First-principles data

C22H14N8O14 [P-1] by r2SCAN+rVV10 -> electron mass (at 11° from b) 5.6 m_e, electron mass (at 6° from the normal to the ab plane) 16 m_e, electron mass (at 4° from a) 35 m_e
rhombohedral MnZr<sub>4</sub>(PO<sub>4</sub>)<sub>6</sub> [R-3] by r2SCAN+U -> electron mass (in the ab plane) 15 m_e, electron mass (along c) 5.6 m_e
monoclinic Ag<sub>2</sub>ZnZr<sub>2</sub>F<sub>14</sub> [C2/m] by DFT (r2SCAN) -> electron mass (along b) 1.8 m_e, electron mass (along a) 19 m_e, electron mass (along c) 38 m_e
triclinic AgCo<sub>2</sub>F<sub>12</sub> [P-1] by r2SCAN+U+rVV10 -> electron mass (at 9° from [1−10]) 1.7 m_e, electron mass (at 4° from [110]) 7.7 m_e, electron mass (at 3° from the normal to the ab plane) 21 m_e
rhombohedral RaNi<sub>3</sub>V<sub>2</sub>O<sub>8</sub>(OH)<sub>2</sub> [R-3m] by r2SCAN+U -> electron mass (in the ab plane) 10 m_e, electron mass (along c) 15 m_e
triclinic C<sub>12</sub>H<sub>20</sub> [P-1] by r2SCAN+rVV10 -> electron mass (at 17° from the normal to the ab plane) 0.51 m_e, electron mass (at 15° from b) 0.98 m_e, electron mass (at 16° from a) 1.9 m_e
orthorhombic ordered K<sub>2</sub>AuSb<sub>0.5</sub>As<sub>0.5</sub> [Amm2] by r2SCAN+rVV10 -> electron mass (along a) 0.16 m_e, electron mass (along b) 0.67 m_e, electron mass (along c) 0.80 m_e
monoclinic ordered Hg<sub>0.5</sub>Cd<sub>0.5</sub>GeO<sub>3</sub> [C2/c] by DFT (r2SCAN) -> electron mass (at 21° from the normal to the ab plane) 0.27 m_e, electron mass (along b) 0.42 m_e, electron mass (at 3° from [10−1]) 0.44 m_e
monoclinic CH<sub>8</sub>BLiN<sub>2</sub>O [C2/c] by r2SCAN+rVV10 -> electron mass (along b) 1.6 m_e, electron mass (at 19° from a) 1.9 m_e, electron mass (at 19° from the normal to the ab plane) 5.2 m_e
Na2Li3CuO4 [C2/m] by DFT (r2SCAN) -> electron mass (at 7° from [101]) 0.96 m_e, electron mass (along b) 2.1 m_e, electron mass (at 4° from [10−1]) 7.1 m_e
monoclinic KTlIn<sub>2</sub>Cl<sub>4</sub> [P2/m] by r2SCAN+rVV10 -> electron mass (along b) 0.27 m_e, electron mass (along [101]) 0.34 m_e, electron mass (along [10−1]) 0.89 m_e
tetragonal Rb<sub>2</sub>AuBr<sub>5</sub> [I4mm] by r2SCAN+rVV10 -> electron mass (in the ab plane) 0.63 m_e, electron mass (along c) 32 m_e